Calculated properties

Task: estimate the r2SCAN+rVV10 result for C₃₀H₃₀Gd₂N₂O₁₆ [P1̄].
Answer: E_hull 147 meV per atom, cohesive energy 5.22 eV atom⁻¹ and density 2.08 g/cm³

Task: estimate the r2SCAN+U+rVV10 result for MnGaICl₄ [C2/m].
Answer: E_hull 68 meV per atom, density 3.08 g/cm³ and spin-orbit-corrected formation energy per atom -1.231 eV atom⁻¹

Q: What does r2SCAN+rVV10 give for BaThS₃ [Pnma]?
A: The E_hull is 25 meV per atom, the cohesive energy is 5.96 eV atom⁻¹, the density is 5.70 g/cm³ and the spin-orbit-corrected formation energy per atom is -2.402 eV atom⁻¹.

Task: estimate the r2SCAN+rVV10 result for Zn₂SbBr [I4̄2d].
Answer: E_hull 77 meV per atom, cohesive energy 2.24 eV atom⁻¹, density 4.97 g/cm³ and spin-orbit-corrected formation energy per atom -0.328 eV atom⁻¹

Q: What does r²SCAN give for Ca₃Th₂ZrN₆ [C2/m]?
A: The E_hull is 47 meV per atom, the cohesive energy is 6.02 eV atom⁻¹, the density is 6.70 g/cm³ and the spin-orbit-corrected formation energy per atom is -1.639 eV atom⁻¹.

Q: What does r²SCAN give for Ag₂Sc₂HfS₆ [P3̄1m]?
A: The E_hull is 20 meV per atom, the cohesive energy is 4.98 eV atom⁻¹, the density is 4.98 g/cm³ and the spin-orbit-corrected formation energy per atom is -1.529 eV atom⁻¹.

Task: estimate the r2SCAN+U result for U₂Pu₃O₁₀ [C2/m].
Answer: E_hull 1 meV per atom and density 11.35 g/cm³

Q: What does r2SCAN+rVV10 give for C₈H₁₈N₃S₃V [P2₁]?
A: The E_hull is 168 meV per atom, the cohesive energy is 4.18 eV atom⁻¹ and the density is 1.62 g/cm³.

Q: What does r²SCAN give for Cs₃Mo₂O₆F₃ [P6₃/mmc]?
A: The E_hull is 0.0 meV per atom, the cohesive energy is 4.90 eV atom⁻¹ and the density is 4.54 g/cm³.

Q: What does r2SCAN+U give for iron vanadate-I?
A: The E_hull is 0.0 meV per atom and the density is 3.64 g/cm³.
In experiments on it, the density is 3.68 g/cm³.

Task: estimate the r2SCAN+rVV10 result for OsHCl₆ [P1̄].
Answer: E_hull 23 meV per atom, cohesive energy 2.99 eV atom⁻¹, density 3.77 g/cm³ and spin-orbit-corrected formation energy per atom -0.643 eV atom⁻¹

Q: What does r2SCAN+rVV10 give for K₄SrBr₆ [R3̄c]?
A: The E_hull is 37 meV per atom, the cohesive energy is 3.39 eV atom⁻¹ and the density is 3.14 g/cm³.

Task: estimate the r²SCAN result for Sr2IrTaO6 [Fm-3m].
Answer: E_hull 21 meV per atom, cohesive energy 6.24 eV atom⁻¹, density 8.42 g/cm³ and spin-orbit-corrected formation energy per atom -2.674 eV atom⁻¹

Q: What does r2SCAN+rVV10 give for Sr(XeF₂)₃(PF₆)₂ [C2/m]?
A: The E_hull is 0.0 meV per atom, the cohesive energy is 3.30 eV atom⁻¹, the density is 3.92 g/cm³ and the spin-orbit-corrected formation energy per atom is -2.270 eV atom⁻¹.

Q: What does r2SCAN+U give for MgZnNi₄O₈ [C2/m]?
A: The E_hull is 41 meV per atom and the density is 5.32 g/cm³.

Task: estimate the r²SCAN result for Li₃Co₂H₉ [P6₃/mmc].
Answer: E_hull 58 meV per atom, cohesive energy 2.73 eV atom⁻¹ and density 2.38 g/cm³

Q: What does r²SCAN give for AgSnF₅ [C2/c]?
A: The E_hull is 2 meV per atom, the cohesive energy is 3.77 eV atom⁻¹, the density is 4.62 g/cm³ and the spin-orbit-corrected formation energy per atom is -2.258 eV atom⁻¹.

Task: estimate the r²SCAN result for K2Sr2UO6 [C2/m].
Answer: E_hull 28 meV per atom, cohesive energy 5.42 eV atom⁻¹, density 4.63 g/cm³ and spin-orbit-corrected formation energy per atom -2.914 eV atom⁻¹

Q: What does r2SCAN+rVV10 give for C₂H₄N₄O₂S₂ [P2₁/c]?
A: The E_hull is 251 meV per atom, the cohesive energy is 4.24 eV atom⁻¹ and the density is 1.91 g/cm³.

Q: What does r²SCAN give for orthorhombic silver aluminate?
A: The E_hull is 83 meV per atom, the cohesive energy is 5.13 eV atom⁻¹ and the density is 5.44 g/cm³.

Q: What does r2SCAN+rVV10 give for Cs₂AgCmBr₆ [Fm3̄m]?
A: The E_hull is 3 meV per atom, the cohesive energy is 3.55 eV atom⁻¹, the density is 5.12 g/cm³, the total magnetic moment is 0.00 μB per formula unit and the spin-orbit-corrected formation energy per atom is -1.759 eV atom⁻¹.

Q: What does r²SCAN give for Ca₅Si₂O₈(CO₃) [P2₁/c]?
A: The E_hull is 0.0 meV per atom, the cohesive energy is 6.18 eV atom⁻¹ and the density is 3.05 g/cm³.
When it is measured, the density is 3.01 g/cm³ (spurrite).

Task: estimate the r²SCAN result for cesium tetrafluoroborate (CsBF₄) [Pnma].
Answer: E_hull 0.0 meV per atom, cohesive energy 4.99 eV atom⁻¹ and density 3.44 g/cm³
Experimentally, it has a density of 3.305 g/cm³ (barite type).

Task: estimate the r²SCAN result for Rb₂TeF₆ [I4/m].
Answer: E_hull 82 meV per atom, cohesive energy 3.56 eV atom⁻¹, density 3.67 g/cm³ and spin-orbit-corrected formation energy per atom -2.550 eV atom⁻¹